Crystal & Space group & Functional & r2SCAN m_orb at the site with the largest local moment [μB] \\
\hline
tetragonal Co3 Ga1 & P4/mmm, tetragonal & r²SCAN with spin-orbit coupling in second variation & 0.065 \\